Formula	Symmetry	Case	Functional	Remark	Result
Sc4AlC2Sb	P-6m2	-	DFT-r2SCAN	-	Sc 3d PDOS at EF (states/eV/Sc atom) 0.33; Al 3p PDOS at EF (states/eV/Al atom) 0.32; C 2p PDOS at EF (states/eV/C atom) 0.016; Sb 5s PDOS at EF (states/eV/Sb atom) 0.014; Sb 5p PDOS at EF (states/eV/Sb atom) 0.29
PtSc₇Br₁₂	R3̄	-	r2SCAN+rVV10	-	net magnetization 0.05 Bohr magnetons per atom
ZrAuGa	Pnma	(010) surface, 8.0 Å film	DFT-HSE06	doubtful: it includes the strain energy of another functional's geometry	surface energy σ 1.94 J/m²
SnSi₃	P3̄m1	under an applied pressure of 6 GPa	GFN1-xTB (tight binding)	-	V/N 22.5 Å^3/atom